| compound | symmetry | case | method | result |
|---|---|---|---|---|
| TaSiC2 | P3m1 | - | DFT-PBEsol | electronic DOS in a window of about ±0.2 eV centered on the Fermi energy 0.283 states/eV per atom; shear modulus (VRH average) 91.08 GPa; isotropic Young's modulus in the Voigt–Reuss–Hill (VRH) scheme 239.4 GPa; elastic modulus C11 380.5 GPa; elastic modulus C12 112.5 GPa; elastic modulus C13 135.3 GPa |
| rocksalt TiC | Fm-3m | +0.8% (001) biaxial strain | optB88-vdW | electronic DOS in a window of about ±0.2 eV centered on the Fermi energy 0.147 states/eV per atom; orientationally averaged unscreened plasma frequency 3.522 eV; Drude ħω_p (ab-plane component) 3.534 eV; free-carrier plasma energy in the c direction 3.499 eV; directionally averaged resistivity–mean free path product 24.40 10⁻¹⁶ Ω m²; ρ0λ within the basal plane 24.15 10⁻¹⁶ Ω m² |
| LiGa2Ge | Fm-3m | - | DFT-PBEsol | electronic DOS in a window of about ±0.2 eV centered on the Fermi energy 0.589 states/eV per atom |
| WTaCSi | P3m1 | - | DFT-PBEsol | electronic DOS in a window of about ±0.2 eV centered on the Fermi energy 0.592 states/eV per atom; mean carrier speed at the Fermi energy 3.312 10⁵ m/s; shear modulus (VRH average) 119.5 GPa; isotropic Young's modulus in the Voigt–Reuss–Hill (VRH) scheme 311.5 GPa; elastic modulus C11 359.9 GPa; elastic modulus C12 215.5 GPa |